Formula	Symmetry	Case	Functional	Remark	Result
BaSr2VF8 (barium strontium vanadium fluoride)	P2/m, monoclinic	-	r2SCAN+U	-	C11 96.7 GPa; C12 49.3 GPa; C13 48.6 GPa; C22 121 GPa; C23 50.8 GPa; C33 120 GPa
Li3ZrCl7 (lithium zirconium chloride)	Cm, monoclinic	-	r2SCAN+rVV10	-	formation energy per atom -2.10 eV atom⁻¹
Fm-3m HfO2(110) on Pm-3m Na3OCl(110)	-	-	r2SCAN+rVV10 with HSE06 band edges	-	VBO (HfO2 relative to Na3OCl) 0.76 eV; CBO (HfO2 relative to Na3OCl) 2.53 eV
RbLiMg3O4 (rubidium lithium magnesium oxide)	Cm, monoclinic	in the RbLiCd3O4 lattice	HSE06 hybrid DFT	without LO-TO splitting	highest phonon wavenumber at q = 0 (without LO–TO splitting) 535 1/cm
HZO	Cmmm, orthorhombic	copper dopant on a hafnium site	r2SCAN with HSE06 band edges	-	unpaired electron count at charge 0 1; unpaired electron count at charge -1 2; unpaired electron count at charge -2 1; unpaired electron count at charge -3 0.00
Sc2ZrNi4Ge4 (scandium zirconium nickel germanide)	Immm, orthorhombic	-	r2SCAN meta-GGA	-	unscreened plasma frequency 2.70 eV; Fermi-surface rms average of vF 2.68 ×10⁵ m/s; product of electrical resistivity ρ and carrier mean free path λ 20.6 ×10⁻¹⁶ Ω m²; lowest plasma frequency ωp 2.24 eV; ωp,max 3.17 eV; resistivity–mean free path product along the best axis 17.8 ×10⁻¹⁶ Ω m²
V3O5F	P2/m, monoclinic	-	HSE06 hybrid DFT	-	maximum absolute local magnetic moment on V (atomic-sphere integration) 1.46 μB
TlPdPaSe3	Cmcm	-	r2SCAN+rVV10	-	electron effective mass along the a axis 4.5 m₀; b-axis electron effective mass 39 m₀
intermetallic Hf5Ru4Cu	P4/mmm, tetragonal	-	r2SCAN meta-GGA	-	Hf 5d PDOS at EF (states/eV/Hf atom) 0.39; Ru 4d PDOS at EF (states/eV/Ru atom) 0.13; Cu 3d PDOS at EF (states/eV/Cu atom) 0.16
intermetallic NiIr2Cu3	Pmmm, orthorhombic	-	PBEsol+DMFT	-	largest paramagnetic-state d-shell local moment at long times 0.137 μB; max. instantaneous d moment 1.060 μB; ratio of the quasiparticle effective mass to the band mass 1.110
Ti2NbC2	C2/c	-	r2SCAN meta-GGA	-	unscreened plasma frequency 3.79 eV; Fermi-surface rms average of vF 3.94 ×10⁵ m/s; product of electrical resistivity ρ and carrier mean free path λ 14.1 ×10⁻¹⁶ Ω m²; lowest plasma frequency ωp 3.13 eV; ωp,max 4.36 eV; resistivity–mean free path product along the best axis 11.2 ×10⁻¹⁶ Ω m²
BaSr3S4 (barium strontium sulfide)	P4/mmm, tetragonal	-	r2SCAN+rVV10	-	Pugh ratio (K/G) 1.59; longitudinal sound velocity 4.99 km s⁻¹; speed of sound (transverse waves) 2.92 km s⁻¹; mean sound speed 3.24 km s⁻¹; θ_Debye 315 K; minimum lattice thermal conductivity κ_min 0.64 W/(m K)